First-principles data

Formula & Functional & Remark & Inverse interface capacitance with frozen ions [m²/F] & Added equivalent oxide thickness with frozen ions [Å] \\
\hline
trigonal Ca(OH)$_{2}$(0001)/fcc Al(111) interface & r2SCAN+rVV10 & an idealized interface; this method failed its lab check & 4.7 & 1.6 \\